DFT results

tetragonal UIrGa5 in No. 123; r2SCAN; unit cell volume (7 atoms) 124.1 Å³; volume per atom 17.72 Å³
orthorhombic WOs3 in No. 59; MACE-MPA-0 (machine-learned potential); unit cell volume 118.2 Å³; number of atoms in the cell 8
face-centered cubic Pd; SCAN; unit cell volume 59.09 Å³; number of atoms in the cell 4; volume per atom 14.77 Å³
CaZnSiGeN4 in I-4; r2SCAN; unit cell volume 190.7 Å³; number of formula units Z 2
rhombohedral SnCl3 in No. 148; HSE06+D3; unit cell volume (hexagonal axes, Z = 6) 897.3 Å³
Cd2HgS2Te in Imm2; HISS; unit cell volume (12 atoms) 336.4 Å³; volume per atom 28.03 Å³
Mg3ZnO4 in Pm-3m; LDA+U; unit cell volume 73.01 Å³; number of formula units Z 1
Nb5O12 in C2; PBE; unit cell volume 576.3 Å³; number of atoms in the cell 34
monoclinic ZrNb3 in No. 10; MACE-MPA-0 (machine-learned potential); unit cell volume (Z = 1) 77.56 Å³; volume per atom 19.39 Å³
monoclinic YTa3O9 in No. 11; r2SCAN; unit cell volume (26 atoms) 321.9 Å³
cubic Sc2RhZn in No. 225; r2SCAN; unit cell volume (Z = 4) 279.1 Å³; volume per atom 17.44 Å³
monoclinic In3Ga5As7Sb in No. 6; r2SCAN; unit cell volume 410.8 Å³; number of atoms in the cell 16
B2 FeCo in No. 221; PBE; unit cell volume 22.94 Å³; number of formula units Z 1
KLa2RuO6 in C2/m; HSE06 (remark: not the ground state); unit cell volume 302.6 Å³; number of formula units Z 2
tetragonal Pd5InP in No. 123; r2SCAN; unit cell volume 108.5 Å³; number of atoms in the cell 7
tetragonal Cs2TeO4 in No. 139; r2SCAN; unit cell volume (14 atoms) 255.5 Å³; volume per atom 18.25 Å³